[r2SCAN] Y2SnN in P63/mmc: unit cell volume = 166.4 Å³, number of atoms in the cell = 8
[HSE06] SrSbO2Cl in Cmcm: unit cell volume (20 atoms) = 378.3 Å³
[r2SCAN+rVV10] trigonal Ge2NiF6 in P-3, No. 147: unit cell volume = 121.3 Å³, number of formula units Z = 1
[PBE0] Zr2InC MAX phase in P63/mmc: unit cell volume (8 atoms) = 145.8 Å³
[EAM (force field)] tetragonal Au2Ta3 in I4/mmm, No. 139 (remark: doubtful: it relaxed to a cell whose proportions differ from the given one's by over 8%): unit cell volume = 182.5 Å³, number of atoms in the cell = 10
[r2SCAN+U] monoclinic NiY3O6 in P2/m, No. 10: unit cell volume = 134.9 Å³, number of atoms in the cell = 10, volume per atom = 13.49 Å³
[r2SCAN] rhombohedral GaTlF6 in R-3, No. 148: unit cell volume (hexagonal axes, Z = 3) = 318.4 Å³
[PET-OMAD-S (machine-learned potential)] hexagonal GaZr4GeC2 in P-6m2, No. 187: unit cell volume (8 atoms) = 130.7 Å³
[r2SCAN] orthorhombic NbSr2Li3N4 in Pnnm, No. 58: unit cell volume (40 atoms) = 543.6 Å³, volume per atom = 13.59 Å³
[r2SCAN] monoclinic Al2Ga2Ag5 in C2/m, No. 12: unit cell volume = 305.8 Å³, number of atoms in the cell = 18
[PBEsol0] rhombohedral Lu6MoO12 in R-3: unit cell volume (hexagonal axes, Z = 3) = 711.5 Å³
[r2SCAN] rhombohedral BeNa4P2 in R-3m, No. 166: unit cell volume (hexagonal axes, 21 atoms) = 488.9 Å³
[r2SCAN+U] triclinic CoLiBO3 in P-1, No. 2: unit cell volume = 116.5 Å³, number of formula units Z = 2, volume per atom = 9.710 Å³
[r2SCAN+rVV10] orthorhombic Tl3In2O10H5 in Pmn2_1, No. 31: unit cell volume = 426.0 Å³, number of atoms in the cell = 40
[PET-OMat-S (machine-learned potential)] MgLa4Ag2Zn in R-3m: unit cell volume (hexagonal axes) = 684.5 Å³, number of atoms in the cell = 24
[BEEF-vdW] orthorhombic AlLa2Te in Cmcm, No. 63: unit cell volume = 519.6 Å³, number of formula units Z = 4